Calculated properties

Ba2 F18 Ni7 in P-1 by r2SCAN+U and HSE06 → optical dielectric constant 2.44, ionic dielectric constant 4.46, refractive index 1.56, birefringence Δn 0.020, sub-gap reflectivity R 0.048, electronic polarizability 25.8 Å³ per formula unit
As1 P3 Si2 Zn2 in C2 by r2SCAN meta-GGA → optical dielectric constant 9.84, ionic dielectric constant 1.72, refractive index 3.14, birefringence Δn 0.025, sub-gap reflectivity R 0.267, electronic polarizability 27.8 Å³ per formula unit
Ba4 F14 Zn3 in P-62m by HSE06 hybrid DFT → optical dielectric constant 2.32, refractive index 1.52, birefringence Δn 0.000, sub-gap reflectivity R 0.043, electronic polarizability 23.6 Å³ per formula unit
Ga1 Mn2 O6 Zn1 in P1 by HSE06 hybrid DFT → optical dielectric constant 6.09, refractive index 2.47, birefringence Δn 0.084, sub-gap reflectivity R 0.179, electronic polarizability 14.8 Å³ per formula unit
Ga4 Mg1 Ni1 O8 in R3m by r2SCAN+U and HSE06 → optical dielectric constant 3.62, ionic dielectric constant 6.37, refractive index 1.90, birefringence Δn 0.001, sub-gap reflectivity R 0.097, electronic polarizability 16.0 Å³ per formula unit
As2 Fe1 O8 Y1 in I-4m2 by HSE06 hybrid DFT → optical dielectric constant 3.99, refractive index 2.00, birefringence Δn 0.202, sub-gap reflectivity R 0.111, electronic polarizability 17.2 Å³ per formula unit
Fe1 Nb2 Pd1 Sn2 in I-42d by r2SCAN meta-GGA → optical dielectric constant 24.5, ionic dielectric constant 15.8, refractive index 4.95, birefringence Δn 0.030, sub-gap reflectivity R 0.441, electronic polarizability 23.8 Å³ per formula unit
MnH2P2O7 in C2/c by r2SCAN+U and HSE06 → optical dielectric constant 2.56, ionic dielectric constant 4.25, refractive index 1.60, birefringence Δn 0.076, sub-gap reflectivity R 0.053, electronic polarizability 10.6 Å³ per formula unit
Ga4 Ge1 Sb2 Te1 in I-42m by r2SCAN and r2SCAN+rVV10 → optical dielectric constant 14.5, ionic dielectric constant 1.90, refractive index 3.81, birefringence Δn 0.020, sub-gap reflectivity R 0.341, electronic polarizability 42.7 Å³ per formula unit
Cl2 O7 Pr2 Ta2 in C2/m by HSE06 hybrid DFT → optical dielectric constant 4.27, refractive index 2.07, birefringence Δn 0.061, sub-gap reflectivity R 0.121, electronic polarizability 24.1 Å³ per formula unit
Ge1 K4 O4 in P-1 by HSE06 hybrid DFT → optical dielectric constant 2.50, refractive index 1.58, birefringence Δn 0.014, sub-gap reflectivity R 0.051, electronic polarizability 13.1 Å³ per formula unit
Bi10 O24 Se3 in C2 by r2SCAN meta-GGA → optical dielectric constant 4.75, ionic dielectric constant 25.4, refractive index 2.18, birefringence Δn 0.109, sub-gap reflectivity R 0.138, electronic polarizability 76.0 Å³ per formula unit